Simulation summary

HSE06 with spin–orbit coupling gives electrons in W2Se3S (P-6m2) a largest ratio of power factor to scattering time at 300 K of 4.2 ×10¹⁰ W/(m K² s), a largest ratio of power factor to scattering time at 600 K of 8.2 ×10¹⁰ W/(m K² s) and a largest ratio of power factor to scattering time at 900 K of 12 ×10¹⁰ W/(m K² s).